First-principles data

Formula & Symmetry & Method & Result \\
\hline
petzite (Ag3AuTe2) & - & r²SCAN & mean phonon frequency (Ag) 66 cm-1; mean phonon frequency (Au) 66 cm-1; mean phonon frequency (Te) 97 cm-1 \\
CaZn2WN4 & Pmn21 & r²SCAN & mean phonon frequency (Ca) 215 cm-1; mean phonon frequency (Zn) 169 cm-1; mean phonon frequency (W) 198 cm-1; mean phonon frequency (N) 531 cm-1 \\
tetragonal ErBi$_{2}$O$_{4}$I & P4/mmm & r²SCAN & mean phonon frequency (Er) 121 cm-1; mean phonon frequency (Bi) 113 cm-1; mean phonon frequency (O) 387 cm-1; mean phonon frequency (I) 74 cm-1 \\
monoclinic Ti$_{5}$S$_{8}$ & C2/m & r²SCAN & mean phonon frequency (Ti) 204 cm-1; mean phonon frequency (S) 266 cm-1 \\
alpha-V$_{3}$S & - & r²SCAN & mean phonon frequency (V) 237 cm-1; mean phonon frequency (S) 328 cm-1 \\
rhombohedral Sr$_{3}$ZnPtO$_{6}$ & R$\bar{3}$c & r²SCAN & mean phonon frequency (Sr) 147 cm-1; mean phonon frequency (Zn) 154 cm-1; mean phonon frequency (Pt) 201 cm-1; mean phonon frequency (O) 390 cm-1 \\
triclinic MgW$_{4}$O$_{12}$ & P1 & r²SCAN+U & mean phonon frequency (Mg) 254 cm-1; mean phonon frequency (W) 193 cm-1; mean phonon frequency (O) 457 cm-1 \\
hexagonal Sr$_{5}$V$_{3}$O$_{13}$ & P6$_{3}$/m & r²SCAN & mean phonon frequency (Sr) 131 cm-1; mean phonon frequency (V) 427 cm-1; mean phonon frequency (O) 401 cm-1 \\
monoclinic Sn$_{3}$Se$_{2}$S$_{2}$ & C2/m & r²SCAN+rVV10 & mean phonon frequency (Sn) 99 cm-1; mean phonon frequency (Se) 116 cm-1; mean phonon frequency (S) 221 cm-1 \\
monoclinic ordered CaSe$_{0.25}$S$_{0.75}$ & P2/c & r²SCAN & mean phonon frequency (Ca) 183 cm-1; mean phonon frequency (Se) 137 cm-1; mean phonon frequency (S) 211 cm-1 \\
monoclinic Ba$_{2}$InSbO & P2$_{1}$/m & r²SCAN+rVV10 & mean phonon frequency (Ba) 85 cm-1; mean phonon frequency (In) 107 cm-1; mean phonon frequency (Sb) 93 cm-1; mean phonon frequency (O) 306 cm-1 \\
orthorhombic ordered Cs$_{0.75}$Na$_{0.25}$Pb & Cmcm & r²SCAN & mean phonon frequency (Cs) 43 cm-1; mean phonon frequency (Na) 133 cm-1; mean phonon frequency (Pb) 62 cm-1 \\
orthorhombic Ag$_{2}$MnSnSe$_{4}$ & Pmn2$_{1}$ & r²SCAN+rVV10 & mean phonon frequency (Ag) 74 cm-1; mean phonon frequency (Mn) 157 cm-1; mean phonon frequency (Sn) 139 cm-1; mean phonon frequency (Se) 143 cm-1 \\
Cu2NiMn3O8 & R-3m & r²SCAN+U & mean phonon frequency (Cu) 152 cm-1; mean phonon frequency (Ni) 238 cm-1; mean phonon frequency (Mn) 314 cm-1; mean phonon frequency (O) 433 cm-1 \\
YbCu4Al8 & I4/mmm & r²SCAN & mean phonon frequency (Yb) 101 cm-1; mean phonon frequency (Cu) 154 cm-1; mean phonon frequency (Al) 264 cm-1 \\
monoclinic K$_{4}$P$_{2}$S$_{6}$·4H$_{2}$O & P2$_{1}$/c & r²SCAN & mean phonon frequency (K) 108 cm-1; mean phonon frequency (H) 1643 cm-1; mean phonon frequency (P) 408 cm-1; mean phonon frequency (O) 340 cm-1; mean phonon frequency (S) 219 cm-1 \\